Simulation summary

Compound  Space group  Functional  Net magnetic moment [μB/formula unit]
CaZnP2  P4/mmm, no. 123  r²SCAN  0.00